According to Meep, on r²SCAN+U with the gap of HSE06, rhombohedral Sc3VO6 (space group R-3, rhombohedral) has a WGP ER (λ = 193 nm) of 5.2 dB and a wire-grid transmission for the passed polarisation at 193 nm of 66 %. At the Meep, on r²SCAN level, Fe5Co (space group P-3m1) shows a WGP ER (λ = 193 nm) of 6.4 dB and a wire-grid transmission for the passed polarisation at 193 nm of 22 %. At the Meep, on r²SCAN level, Ti2In2N (space group R-3m) shows a WGP ER (λ = 193 nm) of 14.2 dB and a wire-grid transmission for the passed polarisation at 193 nm of 28 %. According to Meep, on r²SCAN with the gap of HSE06, tetragonal BaLa2S4 (space group I-42d, tetragonal) has a WGP ER (λ = 193 nm) of 30.2 dB and a wire-grid transmission for the passed polarisation at 193 nm of 27 %. According to Meep, on r²SCAN, trigonal Sc3RhZn2 (space group P-3m1, trigonal) has a WGP ER (λ = 193 nm) of 15.9 dB and a wire-grid transmission for the passed polarisation at 193 nm of 29 %. At the Meep, on r²SCAN with the gap of HSE06 level, AgAlTe2 (space group I-42d) shows a WGP ER (λ = 193 nm) of 21.4 dB and a wire-grid transmission for the passed polarisation at 193 nm of 30 %. According to Meep, on r²SCAN, Co3Se8 (space group R-3) has a WGP ER (λ = 193 nm) of 16.8 dB and a wire-grid transmission for the passed polarisation at 193 nm of 26 %.